Simulation summary

| compound | symmetry | system | theory | result |
|---|---|---|---|---|
| C20H16N2O2 | P-1, No. 2 | - | r2SCAN+rVV10 | linear pressure coefficient of E_g -83.3 meV/GPa; calculated bandgap volume deformation potential α_V 1.08 eV; calculated direct-gap volume deformation potential a_V 0.90 eV; bulk modulus −V(∂P/∂V) 13.0 GPa |
| Hf6PtAl2 | P-62m | at 2 GPa | PET-MAD-S 1.6 (machine-learned potential) | wavenumber of the lowest-lying optical phonon at the Brillouin zone centre (negative if imaginary) 81.25 cm-1 |
| amorphous SiYOxNy (Si:Y = 79:21, O:N = 91:9) | - | - | a learned potential | volumetric mass density 2.915 g/cc; total atom concentration 71.029 atoms/nm³; cation coordination number (average) 4.461 |
| NiHf2Sb | P2_1/m, No. 11 | - | DFT (r2SCAN) | C46 19.1 GPa |